Simulation summary

Within r2SCAN+rVV10, hexagonal MoSe2(0001) with a tetragonal CuAlSe2(103) overlayer, coincidence cell 2 is found to have a work of separation per unit area of 0.234 J/m^2, a shortest film–substrate distance of 2.43 Å and an interface dipole of 0.215 eV.

the Rh-Co compound Rh4Co (I4/m) was studied in DFT (r2SCAN), where its minimum optical phonon frequency ω_min at the Γ point (imaginary modes negative) equals 144.8 cm⁻¹.

the Ca-Ag compound CaAg (Pm-3m) was studied in SevenNet-0 (machine-learned potential), where its longitudinal sound speed in the polycrystalline material equals 3.536 km/s, its transverse acoustic velocity vT in polycrystalline form equals 1.804 km/s and its θD^el equals 203.8 K.

Within r2SCANh, AcSBr (P4/nmm) (-1.2% uniaxial strain along [001]) is found to have a calculated lowest direct bandgap of 4.499 eV, a total energy per atom referenced to zero strain of 1.201 meV/atom and a σ (uniaxial, tension positive) of -0.955 GPa.

Within DFT (r2SCAN), the Sc-Pd compound ScPd (Fm-3m) is found to have a compression modulus of 96 GPa.

Within DFT (r2SCAN), a neutral vacancy on the Zr sublattice (site 2 of 2) in zirconium platinum antimonide Zr3Pt4Sb4 (I-42m) (33-atom cell, from the pure elements) is found to have an E_f of 4.6 eV.

Within DFT (r2SCAN), the yttrium sulfide Y2S (P4/nmm) is found to have an atomic volume of 26 Å^3/atom.

Within r2SCAN+rVV10, the Ba-Pd-Cu-Bi compound Ba2PdCuBi2 (P-6m2) is found to have a CIE L* of 71, a CIELAB a* (+ red, − green) of -9, a CIELAB b* (+ yellow, − blue) of 12 and a chroma C* of 15.

Within DD-RSH-CAM, a vacancy on the P sublattice in cesium rubidium indium phosphide Cs2RbInP2 (Ibam) is found to have a charge-state transition level (3+/2+) referenced to the VBM of 0.03 eV, a charge-state transition level (3+/2+) under the CBM of 1.89 eV, a charge-state transition level (2+/+) referenced to the VBM of 0.47 eV, a charge-state transition level (2+/+) under the CBM of 1.45 eV, a charge-state transition level (+/0) referenced to the VBM of 1.57 eV and a charge-state transition level (+/0) under the CBM of 0.35 eV.

BaGaF5 (P212121) was studied in DFT (r2SCAN), where its largest squared electromechanical coupling factor for thickness-shear vibration equals 0.6 %, its highest e31,f under substrate clamping equals 0.14 C/m² and its maximum thin-film energy harvesting figure of merit equals 0.2 GPa.

the bismuth copper magnesium sulfide BiCuMgS3 (P2_1/m) was studied in r2SCAN shifted to the HSE06 gap, where its calculated absorption onset relative to the band gap equals 0.15 eV, its lowest photon energy with direct absorption coefficient α_dir ≥ 10 μm⁻¹ equals 2.36 eV, its direct optical absorption coefficient α at λ = 589 nm equals 6.3 per μm and its ideal solar cell efficiency for a 0.5 μm thick absorber with direct absorption only equals 28.8 %.

Within r2SCAN+rVV10 with HSE06 band edges, a H interstitial defect in alpha-PtO2 (P6_3mc) is found to have an E_ZPL (hole capture, initial charge 0) of 2.09 eV, a structural relaxation energy after a defect of charge 0 captures a hole of 0.67 eV, an average phonon energy ⟨ħω⟩ for hole trapping at a defect of charge 0 of 51 meV, a lower bound to the Huang-Rhys S factor for hole capture at a centre in charge state 0 of 13.2, a classical activation energy for non-radiative capture of a hole by the defect with charge 0 of 0.75 eV and a luminescence band maximum for radiative capture of a hole by the defect with charge 0 of 1.42 eV.

the Ca-Au-Ga compound Ca2Au3Ga5 (Ibam) was studied in DFT (r2SCAN), where its width of the hyperbolic region equals 0.00 eV and its mean imaginary part of the interband dielectric function from 800 to 2500 nm equals 39.

Within DFT (r2SCAN), MnP-type PdSi (at 300 K) is found to have a cubic anharmonicity of the forces at classical thermal amplitudes as a percentage of the harmonic term of 19, a 100 × τ_4ph⁻¹/τ_total⁻¹ for heat-carrying modes of 8 and a Wigner coherence term as a percentage of total κL of 2.

Within r2SCAN + spin-orbit coupling, mobile holes (h⁺) in rhombohedral NaNbO3 (R3c) is found to have a Seebeck coefficient at 900 K and a carrier concentration of 1e+18 cm⁻³ of 900 μV K⁻¹, a Seebeck coefficient at 900 K and a carrier concentration of 1e+19 cm⁻³ of 702 μV K⁻¹, a Seebeck coefficient at 900 K and a carrier concentration of 1e+20 cm⁻³ of 503 μV K⁻¹ and a Seebeck coefficient at 900 K and a carrier concentration of 1e+21 cm⁻³ of 304 μV K⁻¹.

Within r2SCAN+rVV10 with HSE06 band edges, a face-centered cubic Au(100) contact to triclinic In4Sn3O12(001) (remark: this method failed a lab check: a barrier's change between two metals on one substrate) is found to have an n-type Schottky barrier of 0.29 eV and a p-type Schottky barrier of 2.49 eV.

the silver iridium fluoride Ag2IrF6 (P4_2/mnm) was studied in hybrid DFT (HSE06), where its largest absolute integrated magnetization in any Ir atomic sphere equals 0.54 μ_B.

Within DFT (PBEsol), the potassium strontium magnesium sulfide K2SrMg2S4 (C2/m) is found to have a transverse acoustic velocity vT in polycrystalline form of 2.261 km/s and a θD^el of 252.4 K.

In experiments on LuAlO3 (perovskite, Pnma), the density is 8.34 g/cm³ (single crystal). the lutetium aluminum oxide LuAlO3 (P6_3/mmc) was studied in DFT (r2SCAN), where its energy above the hull (EAH) equals 83 meV/atom, its atomization energy per atom equals 6.82 eV per atom and its D_calc equals 7.35 g cm⁻³.

the rubidium neptunium chloride RbNp2Cl11 (Ibam) was studied in r2SCAN+U, where its energy above the hull (EAH) equals 64 meV/atom and its D_calc equals 3.02 g cm⁻³.

the Ni-Al compound Ni2Al3 (I4/mmm) was studied in PET-OMat-S (machine-learned potential), where its atomic volume equals 13 Å^3/atom.

Within r2SCAN+rVV10, Pb4CdSTe4 (R-3m) (+2% uniaxial strain along [1-100]) is found to have a calculated lowest direct bandgap of 0.896 eV.

Na(N2H4)2(BH4) (Cc) was studied in hybrid DFT (HSE06), where its calculated direct band gap equals 6.80 eV and its calculated Eg^SOC equals 6.78 eV.

the cesium cadmium neptunium selenide CsCdNpSe3 (Cmcm) was studied in r2SCAN+rVV10 shifted to the HSE06 gap, where its calculated absorption onset relative to the band gap equals 0.16 eV, its lowest photon energy with direct absorption coefficient α_dir ≥ 10 μm⁻¹ equals 2.41 eV, its direct optical absorption coefficient α at λ = 589 nm equals 0.29 per μm and its ideal solar cell efficiency for a 0.5 μm thick absorber with direct absorption only equals 18.4 %.

Within DFT (PBEsol), Ga6P2AsSb3 (P3m1) is found to have a minimum optical phonon frequency ω_min at the Γ point (imaginary modes negative) of 32.38 cm⁻¹, a Tr(κL)/3 at 300 K of 14.18 W/m-K, a phonon thermal conductivity perpendicular to the c-axis at 300 K of 16.74 W/m-K and an average lattice thermal conductivity of the isotopically pure crystal at 300 K of 14.40 W/m-K.

Within DD-RSH-CAM, a Sb-on-Sn substitution in orthorhombic perovskite SrSnO3 (Pnma) (remark: further charges may be stable) is found to have a charge-state transition level (+/0) referenced to the VBM of 4.83 eV and a charge-state transition level (+/0) under the CBM of 0.02 eV.

Within hybrid DFT (HSE06), La2MgAu4Sn3 (P-4m2) is found to have a calculated E_gap of 0.0 eV.

Within r2SCAN+rVV10, Ba6N3ClF2 (P-3m1) is found to have a calculated E_gap of 1.1 eV.

ZrSe2 on WTeS was studied in r2SCAN+rVV10 with HSE06 band edges (remark: this method failed a lab check: barrier for holes), where its valence-band offset (WTeS minus ZrSe2) equals -0.0599 eV.

LiSbO2 (P2_1/c) was studied in r2SCAN+rVV10, where its area-normalized exfoliation energy equals 17.4 meV/Å^2, its E_exf per atom equals 29 meV/atom and its depth of the monolayer valence band maximum below the vacuum level equals 5.72 eV.

NpS2I2 (C2/m) was studied in r2SCAN+rVV10, where its Np 6d orbital occupancy per atom equals 2.3, its Np 5f orbital occupancy per atom equals 4.0, its occupied Np 5f band center relative to the valence band maximum equals -0.77 eV, its S 3p orbital occupancy per atom equals 4.1, its occupied S 3p band center relative to the valence band maximum equals -2.97 eV and its I 5p orbital occupancy per atom equals 5.2.

Mobile holes (h⁺) in SrGeV2O8 (C2/c) was studied in r2SCAN + spin-orbit coupling, where its Seebeck coefficient at 300 K and a carrier concentration of 1e+18 cm⁻³ equals 710 μV K⁻¹, its Seebeck coefficient at 300 K and a carrier concentration of 1e+19 cm⁻³ equals 512 μV K⁻¹, its Seebeck coefficient at 300 K and a carrier concentration of 1e+20 cm⁻³ equals 314 μV K⁻¹ and its Seebeck coefficient at 300 K and a carrier concentration of 1e+21 cm⁻³ equals 123 μV K⁻¹.